With G0W0 from r2SCAN, before the exciton, we obtain for C15H7N5Se (P21, no. 4) a calculated band gap by G0W0, before the exciton of 1.39 eV.

Calculations on KLiSn2Te3 (P63mc, no. 186) with G0W0 from r2SCAN, before the exciton yield a calculated band gap by G0W0, before the exciton of 1.66 eV.

Calculations on cubic ZnS with G0W0 from r2SCAN, before the exciton yield a calculated band gap by G0W0, before the exciton of 3.74 eV.